ordered HgSe₀.₇₅S₀.₂₅ (space group Amm2) by r2SCAN => mean atomic volume 30.1 Å^3/atom
SrBi₂O₄ (space group R3̄m), (0001)-oriented surface, outermost layer BiO, subsurface O, from the bulk band edges by HSE06 => surface EA 1.75 eV
Ba₂AgCo₃F₁₂ (space group C2/m) by HSE06 => computed E_g^dir 2.56 eV
CaMnCuGe₂ (space group I4̄m2) by r²SCAN + spin-orbit coupling => MAE per unit volume -0.24 MJ/m³, anisotropy energy E_ani -0.14 meV per magnetic atom
AuGa₅Te₈ (space group C2), n-type carriers by r²SCAN + spin-orbit coupling (remark: The undoped crystal's own electrons and holes change the coefficient by 10 μV/K or more up to 10¹⁸ per cm³ at 300 K, up to 10¹⁹ at 600 K and up to 10¹⁹ at 900 K, and the second set's often at heavier doping and lower temperature too. Those values hang on the gap, and on giving electrons and holes the same relaxation time. r2SCAN usually makes a gap too narrow. HSE06 gives these bands a gap of 0.44 eV) => Seebeck coefficient (1e+18 cm⁻³ doping, 900 K) -90 uV/K, Seebeck coefficient (1e+19 cm⁻³ doping, 900 K) -128 uV/K, Seebeck coefficient (1e+20 cm⁻³ doping, 900 K) -143 uV/K
AgBi₂InS₅ (space group Cmc2₁), Sr_Ag defect, at the chemical potential limit most favorable to the defect by r²SCAN with HSE06 band edges => defect formation energy ΔH_D,q (q = +1, E_F = E_V) 0.24 eV, defect formation energy ΔH_D,q (q = 0, E_F = E_V) 2.10 eV
SiGe (space group P-6m2), at 3 GPa by GFN1-xTB (tight binding) => computed energy gap 0.18 eV; vs experiment: Si0.5Ge0.5 (alloy, amorphous): optical gap 1.43 eV (film, hydrogenated a-Si,Ge:H, about 50 at.% Ge, magnetron sputtered, Tauc plot)
Ca₂AlGe (space group Amm2) by r2SCAN => mean Ca Bader volume 16.0 Å^3, mean Al Bader volume 31.3 Å^3, mean Ge Bader volume 42.1 Å^3